{"compound": "Ga4As3N", "space_group": "P-43m", "method": "r²SCAN + SOC", "remark": "The undoped crystal's own electrons and holes change the coefficient by 10 μV/K or more up to 10²¹ per cm³ at 300 K, up to 10²¹ at 600 K and up to 10²¹ at 900 K, and the second set's often at heavier doping and lower temperature too. Those values hang on the overlap, and on giving electrons and holes the same relaxation time. r2SCAN can close a real gap. HSE06 gives these bands no gap", "S (undoped, τ ∝ 1/DOS, 300 K) [μV/K]": -51, "S (undoped, τ ∝ 1/DOS, 600 K) [μV/K]": -85, "S (undoped, τ ∝ 1/DOS, 900 K) [μV/K]": -81}
{"compound": "trigonal AuAsTeO6", "space_group": "#163", "method": "r²SCAN + SOC", "remark": "The undoped crystal's own electrons and holes change the coefficient by 10 μV/K or more up to 10²¹ per cm³ at 300 K, up to 10²¹ at 600 K and up to 10²¹ at 900 K, and the second set's often at heavier doping and lower temperature too. Those values, of which some even have their sign reversed, hang on the overlap, and on giving electrons and holes the same relaxation time. r2SCAN can close a real gap", "S (undoped, τ ∝ 1/DOS, 300 K) [μV/K]": -119, "S (undoped, τ ∝ 1/DOS, 600 K) [μV/K]": -69, "S (undoped, τ ∝ 1/DOS, 900 K) [μV/K]": -54}
{"compound": "Sr5Bi2O2", "space_group": "P4/mmm", "method": "HSE06 + SOC", "S (undoped, τ ∝ 1/DOS, 300 K) [μV/K]": 381, "S (undoped, τ ∝ 1/DOS, 600 K) [μV/K]": 112, "S (undoped, τ ∝ 1/DOS, 900 K) [μV/K]": 18}
{"compound": "hexagonal PrAuSn", "space_group": "#186", "method": "DFT-HSE06", "S (undoped, τ ∝ 1/DOS, 300 K) [μV/K]": 116, "S (undoped, τ ∝ 1/DOS, 600 K) [μV/K]": 69, "S (undoped, τ ∝ 1/DOS, 900 K) [μV/K]": 50}